Computed values

| Crystal | Space group | Case | Method | Remark | Result |
|---|---|---|---|---|---|
| Ni4AuS8 | F-43m | - | DFT-r2SCAN | - | principal component of the electric field gradient at the nickel site -0.73 ×10²¹ V/m²; nickel electric field gradient (EFG) asymmetry parameter 0.00; absolute value of the nuclear quadrupole coupling constant of nickel 2.86 MHz; highest NQR transition frequency for Ni 1.43 MHz; principal component of the electric field gradient at the gold site 0.00 ×10²¹ V/m² |
| Cu2SiTe3 | #9 | - | r2SCAN and r2SCAN+rVV10 | - | highest polar longitudinal optical phonon frequency 366 cm-1 |
| Pb2TcBr8 | C2/m | - | r2SCAN+rVV10 | - | closest Tc–Br contact distance 2.52 Å; closest Pb–Br contact distance 2.86 Å |
| SnHgAg2S4 | #121 | (101) surface plane, terminated by half a layer of Hg over S, from the bulk band edges | DFT-HSE06 | - | surface electron affinity 5.08 eV |
| AlTi2Hf | #63 | - | DFT-r2SCAN | - | elastic stiffness constant C44 67.5 GPa; elastic stiffness constant C55 70.8 GPa; elastic stiffness constant C66 60.0 GPa |
| Bi2YLi3Se6 | #12 | - | DFT-r2SCAN | - | m* of holes at 11° from the a-axis 0.19 m₀; hole mass 11° off the ab-plane normal 0.75 m₀; effective mass of holes in the b direction 1.2 m₀ |
| P31c Si3N4(10-10) on R-3m RbLaS2(0001) | - | - | r2SCAN+rVV10 | - | work of separation 1.47 J m-2; shortest nearest-neighbor distance across the interface 2.18 Å; interface dipole barrier 4.79 eV |
| Pd4IrY5 | #123 | - | DFT-r2SCAN | metallic, and in good metals electrons carry most of the heat | K/G 3.03; longitudinal wave velocity 4.21 km/s; shear-wave speed cs 2.01 km/s; Debye sound velocity vD 2.27 km/s; Debye temperature θD 244 K; lower limit of lattice thermal conductivity 0.60 W/(m·K) |
| Zn2La2O5 | #62 | Zn_i | DFT-HSE06 | further charges may be stable | ε(2+/0) − Ev 2.38 eV; Ec − ε(2+/0) 1.02 eV |
| BiInAu | #12 | - | r2SCAN+rVV10 | - | imaginary part of the interband dielectric function at 3 eV 9.6; imaginary part of the interband dielectric function at 5 eV 4.5 |
| Ag3FrS2 | #12 | - | DFT-PBEsol | - | relative permittivity εr (electronic contribution, averaged over directions) 4.936; mean long-wavelength refractive index 2.222 |
| AlGaO3 | #155 | Mg_Ga | r2SCAN with HSE06 band edges | further charges may be stable | E_ZPL (electron capture, initial charge 0) 4.69 eV; Franck–Condon relaxation energy on electron trapping by the 0 charge state 1.40 eV; average phonon energy for electron capture in charge state 0 68 meV; HR factor S, lower limit (e⁻ capture, charge state 0) 20.6; classical electron capture barrier ΔEb (initial charge 0) 1.95 eV; emission peak energy for radiative electron capture in charge state 0 3.30 eV |